Simulation summary

Q: What does r²SCAN give for tetragonal Cs2RbPaF8 [I-4m2, No. 119]?
A: The energy above hull is 7 meV/atom, the cohesive energy is 4.93 eV/atom, the density is 4.76 g/cm³ and the formation energy with spin-orbit coupling is -3.645 eV/atom.

Q: What does r²SCAN give for orthorhombic LaCe2CuN4 [Cmcm, No. 63]?
A: The energy above hull is 0.0 meV/atom, the cohesive energy is 5.70 eV/atom and the density is 7.45 g/cm³.

Task: estimate the r²SCAN result for monoclinic Cs2Cr2O7 [C2/c, No. 15].
Answer: energy above hull 0.0 meV/atom, cohesive energy 4.61 eV/atom and density 3.63 g/cm³

Q: What does r²SCAN give for CuMg4O5 [C2/m]?
A: The energy above hull is 37 meV/atom, the cohesive energy is 4.99 eV/atom and the density is 4.26 g/cm³.

Task: estimate the r2SCAN+rVV10 result for Tl3YBi2Se6 [C2/m].
Answer: energy above hull 2 meV/atom, cohesive energy 3.60 eV/atom, density 7.54 g/cm³ and formation energy with spin-orbit coupling -0.787 eV/atom

Task: estimate the r²SCAN result for monoclinic Ra2PuO2(PO4)2 [C2/m, No. 12].
Answer: energy above hull 0.0 meV/atom, cohesive energy 5.70 eV/atom, density 6.18 g/cm³ and formation energy with spin-orbit coupling -2.962 eV/atom

Task: estimate the r²SCAN result for tetragonal CsBr2F11 [I4/mcm, No. 140].
Answer: energy above hull 15 meV/atom, cohesive energy 2.25 eV/atom and density 2.77 g/cm³

Q: What does r2SCAN+rVV10 give for CsRb3Br4 [Cmmm]?
A: The energy above hull is 18 meV/atom, the cohesive energy is 3.14 eV/atom and the density is 3.51 g/cm³.

Q: What does r2SCAN+rVV10 give for AgAlGeSe4 [I-4]?
A: The energy above hull is 3 meV/atom, the cohesive energy is 3.64 eV/atom and the density is 4.88 g/cm³.

Task: estimate the r²SCAN result for monoclinic Na2S2O5 [P2_1/c, No. 14].
Answer: energy above hull 97 meV/atom, cohesive energy 4.11 eV/atom and density 2.36 g/cm³

Task: estimate the r2SCAN+rVV10 result for monoclinic C4H7N3O6 [P2_1/c, No. 14].
Answer: energy above hull 477 meV/atom, cohesive energy 4.33 eV/atom and density 1.69 g/cm³

Q: What does r2SCAN+rVV10 give for RbPuSn2Br8 [P-1]?
A: The energy above hull is 68 meV/atom, the cohesive energy is 3.29 eV/atom, the density is 4.74 g/cm³ and the formation energy with spin-orbit coupling is -1.335 eV/atom.

Q: What does r2SCAN+rVV10 give for tetragonal Ag4TiTe4 [I-42m, No. 121]?
A: The energy above hull is 52 meV/atom, the cohesive energy is 3.35 eV/atom, the density is 6.35 g/cm³ and the formation energy with spin-orbit coupling is -0.272 eV/atom.

Q: What does r²SCAN give for monoclinic Li2Pb3US6 [C2/m, No. 12]?
A: The energy above hull is 27 meV/atom, the cohesive energy is 4.05 eV/atom, the density is 6.18 g/cm³ and the formation energy with spin-orbit coupling is -1.090 eV/atom.

Q: What does r2SCAN+U give for CoFeF4 [Pnc2]?
A: The energy above hull is 21 meV/atom and the density is 4.44 g/cm³.

Task: estimate the r2SCAN+U result for trigonal Sr3CoTi2O9 [P-3m1, No. 164].
Answer: energy above hull 24 meV/atom and density 5.42 g/cm³